Calculated properties

## PuRb₃Se₆Y₂ (C2/m, #12)
r2SCAN+rVV10 results
unit cell volume: 737.0 Å³
number of formula units Z: 2